Computed values

| Compound | Symmetry | Case | Theory | Remark | Result |
|---|---|---|---|---|---|
| NaHf2(AsO4)3 | R-3c | F on O's site, site 36f at 0.02 0.18 0.92 | r2SCAN with HSE06 band edges | further charges may be stable | (1+/1-) transition level above the valence band 3.06 eV; (1+/1-) transition level below the conduction band 3.14 eV |
| tetragonal YNbO4 | I41/a | Mg on Y's site | DD-RSH-CAM | - | (2+/1+) double donor level above the valence band 1.63 eV; (2+/1+) double donor level below the conduction band 5.00 eV; (1+/1-) transition level above the valence band 1.94 eV; (1+/1-) transition level below the conduction band 4.69 eV |
| In$_2$Cu$_2$Te$_3$S | C2 | indium on the copper site (In$_{Cu}$) | HSE | further charges may be stable | (2+/0) transition level above the valence band 0.84 eV; (2+/0) transition level below the conduction band 0.15 eV |
| ordered InAs$_{0.75}$P$_{0.25}$ | P$\bar{4}$3m | arsenic vacancy (V$_{As}$) | r2SCAN+rVV10 with HSE06 band edges | further charges may be stable | (1+/1-) transition level above the valence band 0.57 eV; (1+/1-) transition level below the conduction band 0.09 eV |
| amorphous ZrSiO$_4$ | - | hydrogen interstitial (H$_{i}$), site-averaged | HSE | this method failed its lab check; a learned potential made the glass | (1+/1-) transition level above the valence band 4.23 eV; (1+/1-) transition level below the conduction band 1.33 eV |
| PdZnLa$_2$O$_6$ | P2$_1$/c | lithium-on-zinc substitution (Li$_{Zn}$) | r2SCAN with HSE06 band edges | further charges may be stable | acceptor ionization energy (0/1-) 0.31 eV; (0/1-) acceptor level below the conduction band 2.63 eV |
| pyrochlore Ti$_2$Tm$_2$O$_7$ | - | niobium-on-titanium substitution (Nb$_{Ti}$) | DD-RSH-CAM | 4f levels left out | (1+/0) donor level above the valence band 4.15 eV; donor ionization energy (1+/0) 1.30 eV |
| zinc-blende Ge$_{0.5}$Si$_{0.5}$ | F$\bar{4}$3m | aluminum-on-silicon substitution (Al$_{Si}$) | r2SCAN with HSE06 band edges | - | acceptor ionization energy (0/1-) 0.03 eV; (0/1-) acceptor level below the conduction band 1.07 eV |